DFT results

At the HSE06 level, the NiSe2(110) surface (I41/amd, tetragonal) (film thickness 9.7 Å) shows an E_vac − EF of 5.2 eV.

At the r2SCAN level, the MgLaRu(10-10) surface (P-62m, hexagonal) (film thickness 12.5 Å) shows an E_vac − EF of 2.8 eV.

At the r²SCAN+rVV10 level, the (10-11) surface of CdIn4Sb4S (R3m) (ending in Sb over In and Sb) shows an E_vac − EF of 4.0 eV.

At the r2SCAN level, the (001) surface of NdMnGeH (P4/nmm) (ending in 2 H over Nd) shows an E_vac − EF of 5.2 eV.

At the r2SCAN level, the Heusler Ni2MnGe(111) surface (Fm-3m, cubic) (Mn termination above Ni) shows an E_vac − EF of 3.6 eV.

At the r2SCAN level, the Co6Si2B(11-20) surface (P-62m, hexagonal) (Co termination above 2 Co) shows an E_vac − EF of 4.6 eV.

According to r2SCAN, the (110) surface of Mg4RhCu (I422) (ending in half a plane of Mg over Mg) has an E_vac − EF of 3.3 eV.

According to PBEsol, the YAu4Sn(110) surface (P4/mmm, tetragonal) (film thickness 10.3 Å) has an E_vac − EF of 4.1 eV.